alpha-thorium dicarbide / LDA / volume of the conventional unit cell: 178.1 Å³ / number of formula units Z: 4
MnS$_{2}$Zn in No. 156 / GGA-PBE / unit cell volume (Z = 2): 170.3 Å³
hcp hafnium in No. 194 / PET-MAD-S 1.6 (machine-learned potential) / cell volume (2 atoms): 45.03 Å³
rhombohedral bismuth(III) selenide in No. 166 / LDA / volume of the unit cell (hexagonal axes, Z = 3): 418.2 Å³ / volume per atom: 27.88 Å³
CuWN2 in P63/mmc / r²SCAN / volume of the conventional unit cell: 90.72 Å³ / number of atoms in the cell: 8
Ge$_{2}$Ti$_{3}$ in No. 127 / r²SCAN / unit cell volume (10 atoms): 159.9 Å³
MoO$_{12}$Rb$_{2}$U$_{3}$ in No. 12 / r2SCAN+U / cell volume: 653.8 Å³ / number of atoms in the cell: 36
montroydite (mercury(II) oxide) in No. 62 / PET-OMat-S+D3(BJ) (machine-learned potential) / cell volume (Z = 4): 135.5 Å³
GaIn$_{2}$S$_{4}$ in No. 227 / r²SCAN / cell volume V: 1243 Å³ / number of formula units Z: 8 / volume per atom: 22.20 Å³
Ca$_{3}$InP$_{4}$Ru in No. 18 / r²SCAN / unit cell volume (36 atoms): 817.2 Å³ / volume per atom: 22.70 Å³
N$_{2}$O$_{3}$Ti$_{3}$ in No. 63 / optB88-vdW / cell volume V (Z = 4): 372.2 Å³
AuCo$_{7}$ in No. 225 / HSE / unit cell volume (Z = 4): 409.2 Å³